Calculated properties

crystal	symmetry	method	result
TiNbCSi	R3m, #160	PET-OMAD-S (machine-learned potential)	cell volume V (hexagonal axes, 12 atoms) 159.3 Å³; volume per atom 13.27 Å³
Ba4SiP	P4/mmm	MACE-MPA-0 (machine-learned potential)	unit-cell volume (Z = 1) 237.4 Å³; volume per atom 39.57 Å³
SrHfO3	C2/m	PET-OMat-S (machine-learned potential)	unit cell volume (20 atoms) 307.4 Å³
PrTaO4	C2/c	PBE	unit cell volume 332.9 Å³; number of formula units Z 4
InBPAs	Pmm2	r2SCAN	volume of the unit cell 157.3 Å³; number of atoms in the cell 8
Li₃Cr₂VO₆	C2/m, #12	r2SCAN	cell volume V 209.3 Å³; number of formula units Z 2; volume per atom 8.720 Å³
rock-salt indium nitride	Fm-3m, #225	PBEsol+D3	unit cell volume (Z = 4) 98.46 Å³
HfSn₂S₄Se₂	Cm, #8	r2SCAN+rVV10+SOC	cell volume (18 atoms) 434.4 Å³
beta-lithium nitride	-	MS2	conventional cell volume 65.41 Å³; number of formula units Z 2
CaScCu4	F-43m	r2SCAN	volume of the unit cell (24 atoms) 379.7 Å³
tantalum arsenide	P6₃/mmc, #194	PBEsol	unit-cell volume (Z = 2) 85.04 Å³; volume per atom 21.26 Å³
MgAgAl₄	C2/m, #12	EAM (force field)	cell volume (12 atoms) 208.9 Å³